Simulation summary

According to r2SCAN+rVV10, C18H4F4N4S4 (P-1) has a VB1–VB2 splitting of 1.26 eV.
According to r²SCAN, ZrTa5C6 (C2/m) has a ρλ product along the least favorable axis of 9.88 ×10⁻¹⁶ Ω m².
According to r2SCAN with HSE06 band edges, a S-on-N substitution in γ-trigermanium tetranitride (remark: further charges may be stable) has a FWHM at 300 K of the luminescence from hole capture by a centre of charge -1 of 0.56 eV.
According to r²SCAN, Na2H2S (I4/mmm) has an occupation n_1s per H atom of 1.0, a VBM-referenced center of mass of the occupied H 1s partial DOS of -6.50 eV, an occupation n_3p per S atom of 5.4 and a VBM-referenced center of mass of the occupied S 3p partial DOS of -0.46 eV.
At the HISS level, MgCdZn2S4 (Cm) (+2.4% biaxial strain in the (001) plane, other dimensions held) shows a calculated band-gap energy of 3.41 eV.
At the r²SCAN level, NaZn2(HPO4)(PO4) (P-1) shows a Fröhlich α (electrons) of 2.79, a binding energy of the electron polaron of 163 meV, a m*_pol (electron) of 0.91 m₀, a hole Fröhlich coupling constant of 10.5 and an averaged LO-phonon energy ELO of 56 meV.
According to r2SCAN+rVV10, Tl2PbTcBr8 (P2/m) has a ΔE_hull of 107 meV per atom, an energy of cohesion of 2.96 eV/atom, a crystallographic density Dx of 5.45 g/cm3 and a formation energy per atom including spin-orbit coupling of -0.716 eV/atom.
According to r²SCAN, PuAgSn (P63/mmc) has a plasma energy of 3.58 eV, a root-mean-square Fermi velocity of 3.15 ×10⁵ m/s, a ρλ of 18.2 ×10⁻¹⁶ Ω m², a minimum plasma frequency of 2.25 eV, a largest principal value of ωp of 5.32 eV and a ρ0λ along the best axis of 9.41 ×10⁻¹⁶ Ω m².